| Crystal | Space group | System | Method | Remark | Result |
|---|---|---|---|---|---|
| ZnMg2SeS2 | Cmc2_1, orthorhombic | N-for-S substitution (N_S), Δμ at the growth limit of lowest defect ΔH_f | r²SCAN with HSE06 band edges | - | formation energy with Fermi level at valence band top (charge +2) 2.52 eV; formation energy with Fermi level at valence band top (charge 0) 2.42 eV; formation energy with Fermi level at valence band top (charge -1) 3.48 eV |
| Sr2B5O9(OH)·H2O | P1, triclinic | Be-for-B substitution (Be_B), at (0.35, 0.16, 0.42) on Wyckoff site 1a, growth optimized to form this defect | r²SCAN with HSE06 band edges | further charges may be stable | formation energy with Fermi level at valence band top (charge 0) 2.19 eV; formation energy with Fermi level at valence band top (charge -1) 3.60 eV |
| SrGaTaO5 | C2/c | N on O's site, site 8f at 0.1 0.2 0.6, in the growth that favours it most | r²SCAN with HSE06 band edges | - | formation energy with Fermi level at valence band top (charge +3) -1.48 eV; formation energy with Fermi level at valence band top (charge +2) -0.39 eV; formation energy with Fermi level at valence band top (charge 0) 2.87 eV; formation energy with Fermi level at valence band top (charge -1) 4.86 eV |
| ZnTaO3F | P-1 | F on O's site, site 2i at 0.21 0.38 0.9, in the growth that favours it most | r²SCAN with HSE06 band edges | further charges may be stable | formation energy with Fermi level at valence band top (charge +1) -3.33 eV; formation energy with Fermi level at valence band top (charge 0) 1.74 eV; formation energy with Fermi level at valence band top (charge -1) 6.43 eV |
| GaLaSr2O5 | Fmmm, orthorhombic | F-for-O substitution (F_O), site 8e, (x, y, z) = (0.25, 0.25, 0), μ limit with the lowest defect E_form | r²SCAN with HSE06 band edges | further charges may be stable | formation energy with Fermi level at valence band top (charge +1) -2.61 eV; formation energy with Fermi level at valence band top (charge -1) 5.63 eV |
| AgIrS2O8 | C2/m, monoclinic | Ir self-interstitial (Ir_i), Δμ at the growth limit of lowest defect ΔH_f | r²SCAN with HSE06 band edges | further charges may be stable | formation energy with Fermi level at valence band top (charge +3) 3.72 eV; formation energy with Fermi level at valence band top (charge +1) 4.02 eV; formation energy with Fermi level at valence band top (charge 0) 4.24 eV; formation energy with Fermi level at valence band top (charge -1) 7.25 eV |
| CoPSe | Pbca | interstitial H, in the growth that favours it most | r²SCAN with HSE06 band edges | - | formation energy with Fermi level at valence band top (charge +1) 0.94 eV; formation energy with Fermi level at valence band top (charge 0) 2.37 eV; formation energy with Fermi level at valence band top (charge -1) 4.17 eV |
| BaP10 | Cmc2_1, orthorhombic | C-for-P substitution (C_P), at (0, 0.45, 0.94) on Wyckoff site 4a, growth optimized to form this defect | r²SCAN with HSE06 band edges | - | formation energy with Fermi level at valence band top (charge +1) 1.96 eV; formation energy with Fermi level at valence band top (charge 0) 2.15 eV; formation energy with Fermi level at valence band top (charge -1) 2.83 eV |
| beta-Bi2O3 | - | N-for-O substitution (N_O), 4d site at (0, 0.5, 0.4), at the chemical potential limit giving the lowest defect formation energy | r²SCAN with HSE06 band edges | - | formation energy with Fermi level at valence band top (charge +3) -0.23 eV; formation energy with Fermi level at valence band top (charge +2) 0.54 eV; formation energy with Fermi level at valence band top (charge 0) 3.45 eV; formation energy with Fermi level at valence band top (charge -1) 4.49 eV |
| Cs3IO5 | Cmcm, orthorhombic | F-for-O substitution (F_O), 8g site (0.19, 0.75, 0.25), chemical potentials set by the decomposition products | r²SCAN with HSE06 band edges | - | formation energy with Fermi level at valence band top (charge +1) -0.41 eV; formation energy with Fermi level at valence band top (charge 0) 1.25 eV; formation energy with Fermi level at valence band top (charge -1) 3.66 eV |
| LaSeF | P6_3/mmc, hexagonal | N-for-Se substitution (N_Se), Δμ at the growth limit of lowest defect ΔH_f | r²SCAN with HSE06 band edges | - | formation energy with Fermi level at valence band top (charge +2) 1.40 eV; formation energy with Fermi level at valence band top (charge +1) 1.68 eV; formation energy with Fermi level at valence band top (charge -1) 4.11 eV |
| wollastonite (CaSiO3) | P-1, triclinic | Ca self-interstitial (Ca_i), Δμ at the growth limit of lowest defect ΔH_f | r²SCAN with HSE06 band edges | further charges may be stable | formation energy with Fermi level at valence band top (charge +2) -5.93 eV; formation energy with Fermi level at valence band top (charge 0) 5.68 eV |